Task: estimate the r²SCAN result for LaPS (space group Pnma).
Answer: real part of the dielectric function at 633 nm 10 and imaginary part of the dielectric function at 633 nm 4.8